With r2SCAN+rVV10, we obtain for GeSc4Se7 (space group No. 164) a unit cell volume of 287.6 Å³, a number of atoms in the cell of 12 and a volume per atom of 23.96 Å³.

Calculations on VMo2N3 (space group No. 155) with MS-PBEl yield a unit cell volume (hexagonal axes, Z = 3) of 173.1 Å³.

With BLYP, we obtain for HfAl2 (space group P6/mmm) a unit cell volume of 55.52 Å³ and a number of formula units Z of 1.

Calculations on Dy2(SO3)2(SO4)·2H2O (space group C2/c) with r2SCAN yield a unit cell volume (Z = 4) of 978.6 Å³.

With r2SCAN+rVV10, we obtain for ZrSn2S4Se2 (space group No. 12) a unit cell volume (Z = 2) of 434.9 Å³.

With r2SCAN+rVV10, we obtain for AgTe2 (space group No. 194) a unit cell volume of 183.7 Å³, a number of formula units Z of 2 and a volume per atom of 30.62 Å³.

With PBE, we obtain for MnFePt (space group No. 42) a unit cell volume (Z = 4) of 156.5 Å³.

Calculations on YSc5N6 (space group No. 10) with PET-OMAD-S (machine-learned potential) yield a unit cell volume of 140.1 Å³ and a number of atoms in the cell of 12.